Simulation summary

1. K2Ca4USi4O16 (P-1): r²SCAN centre of the most intense infrared absorption band 953 1/cm, IR intensity of the most intense mode 2409 km/mol, total infrared intensity 18904 km/mol, highest polar LO phonon frequency 1099 1/cm
2. trigonal NiAu2GaO4 (P-3m1): r²SCAN+U elastic shear modulus 57.6 GPa, tensile modulus 156 GPa, negative ratio of transverse to axial strain 0.35, ρ 10.3 g/cm³, B 167 GPa, Ranganathan–Ostoja-Starzewski anisotropy index 1.9